Q: What does DFT-r2SCAN give for SiN [Pnnm] (pressurized to 8 GPa)?
A: The calculated smallest direct gap is 2.474 eV.

Task: estimate the DFT-HSE06 result for Mg₂BiPO₆ [Cmcm].
Answer: calculated smallest direct gap 5.112 eV and hole mass (harmonic mean over directions) 2.553 m_e